DFT results

With GAM, we obtain for cubic perovskite SrSiO3 a formation energy of -2.30 eV/atom. In experiments on SrSiO3 (C2/c), the formation enthalpy is -1633.9 kJ/mol (298 K).